Simulation summary

When Ti3CrIr2 (space group P4/mmm, #123) is calculated with r2SCAN meta-GGA, the unit-cell volume is 86.76 Å³ and the number of formula units Z is 1.

When LaAgIn2 (space group R3m) is calculated with r2SCAN meta-GGA, the conventional cell volume (hexagonal axes, 12 atoms) is 301.6 Å³.

We ran r2SCAN meta-GGA on LaNiPdAl5 (space group Imm2) and found that its unit cell volume is 285.0 Å³, its number of formula units Z is 2 and its volume per atom is 17.81 Å³.

When rock-salt TiN (space group Fm-3m) is calculated with DFT (PBE), the conventional cell volume (Z = 4) is 76.63 Å³ and the volume per atom is 9.578 Å³.

We ran PET-OMAD-S (machine-learned potential) on cubic BaSnO3 (space group Pm-3m, #221) and found that its unit cell volume (Z = 1) is 70.23 Å³ and its volume per atom is 14.05 Å³.

When SrIr2Ge2 (space group Fmmm) is calculated with r2SCAN meta-GGA, the conventional cell volume is 380.8 Å³ and the number of formula units Z is 4.

We ran DFT (PBEsol) on MgCd2Hg2Te5 (space group Cm, #8) and found that its unit cell volume is 684.4 Å³ and its number of formula units Z is 2.

We ran SevenNet-l3i5 (machine-learned potential) on CaNi2In2 (space group I4/mmm) and found that its cell volume V is 203.3 Å³ and its number of atoms in the cell is 10.

When B2 NiAl is calculated with DFT (PBE), the volume of the conventional unit cell is 24.22 Å³ and the number of formula units Z is 1.

When In2CoNiSb2 (space group R3m) is calculated with DFT (PBEsol), the cell volume (hexagonal axes) is 347.8 Å³ and the number of formula units Z is 3.

We ran DFT (PBEsol) on PtPdSi (space group C2/m, #12) and found that its cell volume (Z = 4) is 182.3 Å³ and its volume per atom is 15.20 Å³.

We ran DFT (PBEsol) on RbHTe (space group R3m, #160) and found that its volume of the unit cell (hexagonal axes) is 298.3 Å³ and its number of formula units Z is 3.

When AlGe3N5 (space group C2/m, #12) is calculated with r2SCAN meta-GGA, the unit cell volume is 1291 Å³, the number of atoms in the cell is 108 and the volume per atom is 11.95 Å³.

When SrCa2Zn (space group P4/mmm) is calculated with DFT (PBEsol), the cell volume is 136.7 Å³ and the number of atoms in the cell is 4.

When Ti2InC (space group P63/mmc) is calculated with PET-MAD-S 1.6 (machine-learned potential), the unit cell volume (Z = 2) is 120.1 Å³.

We ran r2SCAN+rVV10 on Ni2HfTe3 (space group P2_1/m, #11) and found that its cell volume (Z = 2) is 285.2 Å³.

When Rb2HgF4 (space group I4/mmm) is calculated with HSEsol, the conventional cell volume is 281.7 Å³ and the number of atoms in the cell is 14.

We ran DFT (PBE) on B2 RuAl and found that its unit-cell volume is 27.09 Å³, its number of atoms in the cell is 2 and its volume per atom is 13.54 Å³.

We ran r2SCAN+rVV10 on Ga2Al2Ge4TeSe3 (space group R3m, #160) and found that its unit cell volume (hexagonal axes, 36 atoms) is 901.4 Å³ and its volume per atom is 25.04 Å³.

When Rb2TiClBr5 (space group I4mm, #107) is calculated with vdW-DF, the volume of the conventional unit cell (18 atoms) is 623.7 Å³ and the volume per atom is 34.65 Å³.

When Ga4InAs5 (space group I-4m2, #119) is calculated with PET-OMAD-S (machine-learned potential), the unit cell volume is 475.6 Å³, the number of formula units Z is 2 and the volume per atom is 23.78 Å³.

We ran SevenNet-0 (machine-learned potential) on Lu3BiSb2O6 (space group C2/m) and found that its unit-cell volume is 420.9 Å³ and its number of formula units Z is 2.

When HfTiGe2Sb2 (space group P4mm, #99) is calculated with r2SCAN meta-GGA, the volume of the conventional unit cell is 118.6 Å³ and the number of formula units Z is 1.

When BaPdRuGe2 (space group I-4m2, #119) is calculated with MACE-MPA-0 (machine-learned potential), the unit cell volume (Z = 2) is 222.2 Å³.

When YScAg2 (space group P4/mmm, #123) is calculated with DFT-LDA, the unit cell volume (4 atoms) is 81.58 Å³.

We ran r2SCAN+rVV10 on ZrTeSe4 (space group C2/m) and found that its cell volume V is 322.4 Å³ and its number of formula units Z is 2.

We ran r2SCAN meta-GGA on LaMo2B2N (space group I4/mmm) and found that its unit cell volume (Z = 2) is 163.4 Å³ and its volume per atom is 13.62 Å³.

When ThNBr (space group P4/nmm, #129) is calculated with r2SCAN meta-GGA, the volume of the unit cell (Z = 2) is 135.0 Å³ and the volume per atom is 22.50 Å³.

We ran MACE-MPA-0 (machine-learned potential) on Nb5Pt2 (space group I4/mmm, #139) and found that its cell volume V is 244.7 Å³ and its number of formula units Z is 2.

We ran HSE06 hybrid DFT on SrSWO6 (space group P3, #143) and found that its unit cell volume is 132.3 Å³, its number of formula units Z is 1 and its volume per atom is 14.70 Å³.

We ran r2SCAN meta-GGA on Ta3NbGeC3S (space group C2/m, #12) and found that its unit-cell volume is 483.1 Å³ and its number of atoms in the cell is 36.

We ran r2SCAN+rVV10 on KLaGeSe4 (space group P2_1, #4) and found that its unit cell volume is 411.9 Å³ and its number of atoms in the cell is 14.